Computed values

We ran r²SCAN on SrAuGa2Sn (Imm2) and found that its orbital-resolved DOS at E_F for Sr 4d (eV⁻¹ per Sr atom) is 0.23, its orbital-resolved DOS at E_F for Au 5d (eV⁻¹ per Au atom) is 0.078, its orbital-resolved DOS at E_F for Ga 4s (eV⁻¹ per Ga atom) is 0.065, its orbital-resolved DOS at E_F for Ga 4p (eV⁻¹ per Ga atom) is 0.30, its orbital-resolved DOS at E_F for Sn 5s (eV⁻¹ per Sn atom) is 0.052 and its orbital-resolved DOS at E_F for Sn 5p (eV⁻¹ per Sn atom) is 0.27.
When Ta6MnIn (Pm-3) is calculated with r²SCAN, the orbital-resolved DOS at E_F for Ta 5d (eV⁻¹ per Ta atom) is 0.65, the orbital-resolved DOS at E_F for Mn 3d (eV⁻¹ per Mn atom) is 0.31, the orbital-resolved DOS at E_F for In 5s (eV⁻¹ per In atom) is 0.023 and the orbital-resolved DOS at E_F for In 5p (eV⁻¹ per In atom) is 0.12.
We ran r²SCAN on CaNiAu (Imma, orthorhombic) and found that its orbital-resolved DOS at E_F for Ca 3d (eV⁻¹ per Ca atom) is 0.18, its orbital-resolved DOS at E_F for Ni 3d (eV⁻¹ per Ni atom) is 0.47 and its orbital-resolved DOS at E_F for Au 5d (eV⁻¹ per Au atom) is 0.079.
We ran r²SCAN on Sc4Ni3Cu (P4/mmm, tetragonal) and found that its orbital-resolved DOS at E_F for Sc 3d (eV⁻¹ per Sc atom) is 0.57, its orbital-resolved DOS at E_F for Ni 3d (eV⁻¹ per Ni atom) is 0.39 and its orbital-resolved DOS at E_F for Cu 3d (eV⁻¹ per Cu atom) is 0.11.
When LuCuAs2 (P4/nmm) is calculated with r²SCAN, the orbital-resolved DOS at E_F for Lu 5d (eV⁻¹ per Lu atom) is 0.13, the orbital-resolved DOS at E_F for Lu 4f (eV⁻¹ per Lu atom) is 0.003, the orbital-resolved DOS at E_F for Cu 3d (eV⁻¹ per Cu atom) is 0.10, the orbital-resolved DOS at E_F for As 4s (eV⁻¹ per As atom) is 0.022 and the orbital-resolved DOS at E_F for As 4p (eV⁻¹ per As atom) is 0.24.
When Mn3VSe8 (R-3m, rhombohedral) is calculated with r2SCAN+rVV10, the orbital-resolved DOS at E_F for Mn 3d (eV⁻¹ per Mn atom) is 0.14, the orbital-resolved DOS at E_F for V 3d (eV⁻¹ per V atom) is 1.20 and the orbital-resolved DOS at E_F for Se 4p (eV⁻¹ per Se atom) is 0.21.
When Cu2HgSnTe2Se2 (C2, monoclinic) is calculated with r2SCAN+rVV10, the orbital-resolved DOS at E_F for Cu 3d (eV⁻¹ per Cu atom) is 0.015, the orbital-resolved DOS at E_F for Hg 5d (eV⁻¹ per Hg atom) is 0.001, the orbital-resolved DOS at E_F for Sn 5s (eV⁻¹ per Sn atom) is 0.001, the orbital-resolved DOS at E_F for Sn 5p (eV⁻¹ per Sn atom) is 0.001, the orbital-resolved DOS at E_F for Te 5s (eV⁻¹ per Te atom) is 0.00 and the orbital-resolved DOS at E_F for Te 5p (eV⁻¹ per Te atom) is 0.014.
We ran r²SCAN on Hf2FeRu (P4/mmm, tetragonal) and found that its orbital-resolved DOS at E_F for Hf 5d (eV⁻¹ per Hf atom) is 0.21, its orbital-resolved DOS at E_F for Fe 3d (eV⁻¹ per Fe atom) is 0.24 and its orbital-resolved DOS at E_F for Ru 4d (eV⁻¹ per Ru atom) is 0.13.